DFT results

Calculations on orthorhombic In2Ga6Al in Cmmm, No. 65 with r2SCAN yield an electrons per atom (filled shells, Ga 4p) of 1.9, a band centre from the Fermi level (filled shells, Ga 4p) of -3.75 eV, an electrons per atom (filled shells, Al 3p) of 2.0 and a band centre from the Fermi level (filled shells, Al 3p) of -5.05 eV.
With r2SCAN, we obtain for orthorhombic La3Pd2Sn3 in Cmcm, No. 63 an electrons per atom (filled shells, Sn 5s) of 1.3, a band centre from the Fermi level (filled shells, Sn 5s) of -7.32 eV, an electrons per atom (filled shells, Sn 5p) of 2.8 and a band centre from the Fermi level (filled shells, Sn 5p) of -2.06 eV.
With r2SCAN, we obtain for orthorhombic Nb5Pt in Cmmm, No. 65 an electrons per atom (filled shells, Nb 4d) of 4.2, a band centre from the Fermi level (filled shells, Nb 4d) of -2.09 eV, an electrons per atom (filled shells, Pt 5d) of 8.7 and a band centre from the Fermi level (filled shells, Pt 5d) of -4.49 eV.
Calculations on hexagonal Ti3Co2In3 in P-62m, No. 189 with r2SCAN yield an electrons per atom (filled shells, Ti 3d) of 2.9, a band centre from the Fermi level (filled shells, Ti 3d) of -1.74 eV, an electrons per atom (filled shells, Co 3d) of 7.8, a band centre from the Fermi level (filled shells, Co 3d) of -2.14 eV, an electrons per atom (filled shells, In 5s) of 1.1 and a band centre from the Fermi level (filled shells, In 5s) of -6.31 eV.
Calculations on beta-niobium monohydride with r2SCAN yield an electrons per atom (filled shells, Nb 4d) of 4.3, a band centre from the Fermi level (filled shells, Nb 4d) of -2.68 eV, an electrons per atom (filled shells, H 1s) of 1.0 and a band centre from the Fermi level (filled shells, H 1s) of -7.18 eV.
With r2SCAN, we obtain for orthorhombic La3IrPd2 in Cmmm, No. 65 an electrons per atom (filled shells, Pd 4d) of 9.3 and a band centre from the Fermi level (filled shells, Pd 4d) of -3.21 eV.
With r²SCAN+rVV10, we obtain for Ba2YUS6 in P21/c an electrons per atom (filled shells, S 3p) of 4.8 and a band centre from the valence band top (filled shells, S 3p) of -1.88 eV.
Calculations on orthorhombic Ni5Pt6Sb in Immm, No. 71 with r2SCAN yield an electrons per atom (filled shells, Sb 5p) of 3.3 and a band centre from the Fermi level (filled shells, Sb 5p) of -5.66 eV.
Calculations on monoclinic C8H24Br3N4O4Pd in C2, No. 5 with r²SCAN+rVV10 yield an electrons per atom (filled shells, C 2p) of 2.7, a band centre from the Fermi level (filled shells, C 2p) of -6.11 eV, an electrons per atom (filled shells, O 2p) of 4.7, a band centre from the Fermi level (filled shells, O 2p) of -4.28 eV, an electrons per atom (filled shells, Br 4p) of 5.6 and a band centre from the Fermi level (filled shells, Br 4p) of -2.14 eV.
Calculations on orthorhombic La3RhBi in Cmcm, No. 63 with r²SCAN+rVV10 yield an electrons per atom (filled shells, La 5d) of 2.1, a band centre from the Fermi level (filled shells, La 5d) of -1.91 eV, an electrons per atom (filled shells, La 4f) of 0.2, a band centre from the Fermi level (filled shells, La 4f) of -1.72 eV, an electrons per atom (filled shells, Rh 4d) of 8.3 and a band centre from the Fermi level (filled shells, Rh 4d) of -2.79 eV.
With r2SCAN, we obtain for monoclinic Zr4Nb2Ga3N3 in C2/c, No. 15 an electrons per atom (filled shells, Ga 4p) of 2.2, a band centre from the Fermi level (filled shells, Ga 4p) of -2.85 eV, an electrons per atom (filled shells, N 2p) of 4.0 and a band centre from the Fermi level (filled shells, N 2p) of -5.80 eV.
Calculations on orthorhombic LiDyO2 in Pnma, No. 62 with r2SCAN yield an electrons per atom (filled shells, Dy 5d) of 1.3, a band centre from the valence band top (filled shells, Dy 5d) of -1.88 eV, an electrons per atom (filled shells, O 2p) of 5.1 and a band centre from the valence band top (filled shells, O 2p) of -1.24 eV.